First-principles data

Y8IrZn2 (No. 12) was studied in r²SCAN (remark: metallic, and in good metals electrons carry most of the heat), where its K/G equals 2.52, its speed of sound (longitudinal) equals 3.80 km/s, its transverse elastic wave velocity v_t equals 1.94 km/s, its Debye sound velocity v_D equals 2.17 km/s, its T_D equals 216 K and its minimum lattice contribution to the thermal conductivity equals 0.48 W/(m K).
Within r2SCAN+rVV10 with HSE06 band edges, F on S's site in ScInS3 (Cmc21) (site 4a at 0 0.06 0.75, in the growth that favours it most) is found to have an energy of formation for net charge +1 with the electron chemical potential at the VBM of -0.14 eV and an energy of formation for net charge -1 with the electron chemical potential at the VBM of 3.18 eV.